α-cristobalite GeO2 [#92], neutral oxygen self-interstitial (O(i)), 24-atom supercell, O-rich conditions
functional: r2SCAN+D3(BJ)
formation energy: 1.85 eV